Calculated properties

| Compound | Symmetry | Case | lab value | Method | Remark | Static dielectric constant ε0 |
|---|---|---|---|---|---|---|
| Al2B3N5 | I-4m2 | at 8 GPa | - | r2SCAN | - | 8.9 |
| Al2GaScN4 | Pmm2 | - | - | GAM | - | 10.9 |
| MgAu2S4O16 | Fdd2 | - | - | r2SCAN | - | 5.8 |
| UPd3K2S6 | Fmmm | - | - | PBEsol+U | - | 17.6 |
| Ca7H12Cl2 | P-6 | - | - | r2SCAN | - | 10.2 |
| GaAlTe2 | P-6m2 | - | - | r2SCAN and r2SCAN+rVV10 | - | 9.3 |
| NH4V3O7 | P-1 | - | - | r2SCAN+U+rVV10 and HSE06 | - | 12.0 |
| Sr3InN3 | P63/m | - | - | r2SCAN | - | 16.0 |
| chromium tantalate | P-421m | - | CrTaO4 (P42/mnm): static permittivity 9.7 (ceramic, at 4 GHz) | PBEsol+U | - | 26.0 |
| spinel CdCr2Se4 | Fd-3m | - | static permittivity 10.28 (spinel, 300 K) | PBE+D3 | D3 may have made this false | 15.0 |
| BiLi2CsBr6 | R-3 | -0.5% biaxial strain in the (10-10) plane | - | r2SCAN | - | 9.3 |
| MgCs2I3Cl | Immm | - | - | PBEsol | - | 8.8 |
| SnMgBr6 | R-3 | -3% biaxial strain in the (0001) plane | - | r2SCAN | - | 10.7 |
| SnHgRb2Te4 | I-42m | - | - | r2SCAN and r2SCAN+rVV10 | - | 11.3 |
| BaLaAuSe3 | Cmcm | - | - | r2SCAN and r2SCAN+rVV10 | - | 16.4 |
| K2CsI3 | P-3m1 | - | - | r2SCAN | - | 5.1 |